Simulation summary

Q: What does PBEsol+DMFT give for NbW3C4 in Fmm2?
A: The linear specific heat coefficient γ is 6.168 mJ/(mol K²).

Task: estimate the r²SCAN result for V5P4 in I4/m.
Answer: distance to the convex hull 99 meV atom⁻¹, cohesive energy 4.93 eV per atom, electronic DOS g(E_F) 0.50 per eV per atom, Sommerfeld parameter γ from the bare DOS at E_F 10.62 mJ/(mol K²) and calculated density 4.95 g/cc

Q: What does r²SCAN give for Zr2NiGe in P21/m?
A: The distance to the convex hull is 44 meV atom⁻¹, the cohesive energy is 5.68 eV per atom, the electronic DOS g(E_F) is 0.79 per eV per atom, the Sommerfeld parameter γ from the bare DOS at E_F is 7.40 mJ/(mol K²) and the calculated density is 7.27 g/cc.

Task: estimate the r²SCAN result for Sc5Pd2In4 in Pbam.
Answer: distance to the convex hull 0.0 meV atom⁻¹, cohesive energy 4.19 eV per atom, electronic DOS g(E_F) 0.47 per eV per atom, Sommerfeld parameter γ from the bare DOS at E_F 12.2 mJ/(mol K²) and calculated density 6.52 g/cc

Q: What does r²SCAN give for PtGaCrO6 in P42nm?
A: The S_vib(50 K) is 4.5 J/(mol K), the S_vib(100 K) is 25.2 J/(mol K), the S_vib(200 K) is 82.8 J/(mol K), the S_vib(298 K) is 138.6 J/(mol K), the S_vib(600 K) is 269.1 J/(mol K) and the S_vib(1000 K) is 377.1 J/(mol K).

Task: estimate the PBEsol+DMFT result for FeIr6Cu in P4/mmm.
Answer: linear specific heat coefficient γ 26.504 mJ/(mol K²)

Q: What does r²SCAN give for Ca2Pt2Al in C2/c?
A: The distance to the convex hull is 0.0 meV atom⁻¹, the cohesive energy is 4.91 eV per atom, the electronic DOS g(E_F) is 0.33 per eV per atom, the Sommerfeld parameter γ from the bare DOS at E_F is 3.85 mJ/(mol K²), the calculated density is 7.75 g/cc and the DFT+SOC formation energy is -1.062 eV per atom.

Task: estimate the PBEsol+DMFT result for TaW2Mo3Co7 in R3m.
Answer: linear specific heat coefficient γ 54.94 mJ/(mol K²)

Q: What does r²SCAN+U+rVV10 give for K3InCr2Cl9 in P-3m1?
A: The distance to the convex hull is 75 meV atom⁻¹, the electronic DOS g(E_F) is 0.08 per eV per atom, the Sommerfeld parameter γ from the bare DOS at E_F is 2.9 mJ/(mol K²) and the calculated density is 2.83 g/cc.

Q: What does PBEsol+DMFT give for Nb4O5 in P42/nmc (biaxially strained by -2.4% in the (110) plane)?
A: The linear specific heat coefficient γ is 4.338 mJ/(mol K²).

Q: What does r²SCAN+rVV10 give for amorphous Sb2Se3 (remark: a learned potential made the glass)?
A: The vibrational entropy at 300 K is 5.46 k_B per atom and the E_ZPE is 21.5 meV atom⁻¹.

Task: estimate the r²SCAN result for CaAgP in P63/mmc.
Answer: lowest zone-centre optic mode frequency (negative when imaginary) 55.41 1/cm, average linear CTE at 300 K 14.80 ppm/K, CTE perpendicular to c at 300 K 13.77 ppm/K, linear thermal expansion coefficient parallel to the c axis at 300 K 16.88 ppm/K, macroscopic Grüneisen parameter at 300 K 1.497 and Cp (300 K) 71.79 J/(mol K)